Formula & Space group & Functional & Result \\
\hline
SrCu$_3$SbO$_5$ & #15 & r²SCAN & volume of the unit cell (Z = 8) 1180 Å³ \\
cesium nickel bromide & #194 & r²SCAN+U+rVV10 & conventional cell volume 299.5 Å³; number of atoms in the cell 10 \\
KS3I & R3m & MACE-MPA-0 (machine-learned potential) & cell volume (hexagonal axes, 15 atoms) 557.1 Å³; volume per atom 37.14 Å³ \\
InAl$_2$BP$_4$ & #160 & GGA-PBEsol & unit cell volume (hexagonal axes, Z = 3) 464.9 Å³ \\
PtGeS$_2$Se & #12 & optB88-vdW & unit cell volume (20 atoms) 467.0 Å³ \\
Mg$_8$Pd & #139 & r²SCAN & unit cell volume 370.4 Å³; number of formula units Z 2 \\
Zr$_5$C$_4$Sb & #166 & r²SCAN & cell volume (hexagonal axes, Z = 3) 452.7 Å³ \\
In$_5$GaP$_6$ & #115 & PET-MAD-S 1.6 (machine-learned potential) & cell volume 297.0 Å³; number of atoms in the cell 12; volume per atom 24.75 Å³ \\
LiFe2Pd3Al6 & P-3m1 & r²SCAN & unit cell volume (12 atoms) 161.9 Å³ \\
Ba2Pd4CuSn3 & P-4m2 & r²SCAN & unit-cell volume (10 atoms) 235.0 Å³ \\
Y2NbN3 & P63/mmc & r²SCAN & cell volume V 155.0 Å³; number of atoms in the cell 12 \\
wurtzite AlN & P63mc & optB88-vdW & unit cell volume 42.07 Å³; number of formula units Z 2 \\